1. amorphous Al2MgO4, nitrogen in an interstitial position (N(i)): HSE06 (remark: this method failed its lab check; a learned potential made the glass) standard deviation over sites of the transition level above valence band (+1/0) 0.42 eV, standard deviation over sites of the transition level above valence band (0/-1) 0.40 eV, standard deviation over sites of the transition level above valence band (-1/-2) 0.66 eV, standard deviation over sites of the transition level above valence band (-2/-3) 0.56 eV, standard deviation over sites of the transition level above valence band (+1/-1) 0.23 eV, standard deviation over sites of the transition level above valence band (0/-2) 0.24 eV
2. amorphous Nb2O5, nickel in an interstitial position (Ni(i)): HSE06 (remark: this method failed its lab check; a learned potential made the glass) standard deviation over sites of the transition level above valence band (+3/+2) 0.21 eV, standard deviation over sites of the transition level above valence band (+2/+1) 0.29 eV
3. amorphous Al3NO3, gallium dopant on an aluminum site (Ga(Al)): HSE06 (remark: this method failed its lab check in oxides; a learned potential made the glass; the carrier often lies away from the defect) standard deviation over sites of the transition level above valence band (+1/0) 0.38 eV
4. amorphous Hf2Si2N2O5, sodium in an interstitial position (Na(i)): HSE06 (remark: this method failed its lab check in oxides; a learned potential made the glass; the carrier often lies away from the defect) standard deviation over sites of the transition level above valence band (+1/0) 0.28 eV
5. amorphous HfSiO4, Ge on Hf's site: HSE06 (remark: this method failed its lab check; a learned potential made the glass; the carrier often lies away from the defect) standard deviation over sites of the transition level above valence band (+1/0) 0.25 eV
6. amorphous ZrSiO4, electrons trapped by the film itself: HSE06 (remark: this method failed its lab check; a learned potential made the glass) standard deviation over sites of the transition level above valence band (0/-1) 0.16 eV, standard deviation over sites of the transition level above valence band (-1/-2) 0.47 eV, standard deviation over sites of the transition level above valence band (0/-2) 0.26 eV
7. amorphous Si4O5N2, Fe on Si's site: HSE06 (remark: this method failed its lab check in oxides; a learned potential made the glass; HSE06 spreads holes too much in silica) standard deviation over sites of the transition level above valence band (0/-1) 0.47 eV, standard deviation over sites of the transition level above valence band (-1/-2) 1.00 eV
8. amorphous TiO2, F on O's site: HSE06 (remark: this method failed its lab check; a learned potential made the glass; the carrier often lies away from the defect) standard deviation over sites of the transition level above valence band (0/-1) 0.16 eV, standard deviation over sites of the transition level above valence band (+1/-1) 0.10 eV